| crystal | space group | functional | result |
|---|---|---|---|
| B3P2N | Cmc21, No. 36 | PET-OMat-S (machine-learned potential) | volume of the unit cell (24 atoms) 229.7 Å³ |
| rock salt SrSe | Fm-3m, No. 225 | GGA-PBEsol | volume of the unit cell 238.6 Å³; number of atoms in the cell 8 |
| Li3CaGaTe4 | P-43m, No. 215 | PET-OMAD-S (machine-learned potential) | volume of the unit cell (9 atoms) 262.5 Å³; volume per atom 29.16 Å³ |
| BeAg2GeTe4 | I-42m, No. 121 | r2SCAN meta-GGA | volume of the unit cell (16 atoms) 462.0 Å³ |
| In4Al3N2Sb5 | R3m, No. 160 | GGA-PBEsol | volume of the unit cell (hexagonal axes) 1099 Å³; number of atoms in the cell 42 |
| Mg3ZnO4 | Imm2, No. 44 | MACE-MPA-0 (machine-learned potential) | volume of the unit cell 182.1 Å³; number of formula units Z 2 |
| TiNbC2 | P4/mmm, No. 123 | GGA-PBEsol | volume of the unit cell (Z = 1) 41.98 Å³ |
| ZnGeSiO5 | P-1, No. 2 | r2SCAN meta-GGA | volume of the unit cell (Z = 2) 165.1 Å³; volume per atom 10.32 Å³ |
| chalcopyrite CuAlS2 | I-42d, No. 122 | HISS | volume of the unit cell (16 atoms) 296.5 Å³ |
| LuYAc2S6 | P21/c | r2SCAN meta-GGA | volume of the unit cell (Z = 2) 520.2 Å³ |
| Ga4N2PAs | Pm, No. 6 | PET-OMAD-S (machine-learned potential) | volume of the unit cell 128.3 Å³; number of formula units Z 1 |
| Ca3MgZn3 | Imm2, No. 44 | GGA-PBEsol | volume of the unit cell (Z = 2) 351.0 Å³ |
| Ti2Ir | I4/mmm, No. 139 | r2SCAN+rVV10 | volume of the unit cell 91.04 Å³; number of formula units Z 2; volume per atom 15.17 Å³ |
| LiRuO2 | Pnnm, No. 58 | r2SCAN meta-GGA | volume of the unit cell (Z = 2) 69.44 Å³; volume per atom 8.680 Å³ |
| Sr2YBiO2Te3 | Cm | r2SCAN meta-GGA | volume of the unit cell 506.1 Å³; number of formula units Z 2 |
| Nb3In6Si | Cm, No. 8 | r2SCAN meta-GGA | volume of the unit cell (Z = 16) 3589 Å³ |